DFT results

Crystal, Symmetry, Functional, Remark, Lead of the best antiparallel order over parallel spins by the RPA [meV per magnetic atom]
MnCrF5, C2/c, derived from the RPA on the spins' coupling (on r²SCAN+U's orbitals), too small to rank the orders, 2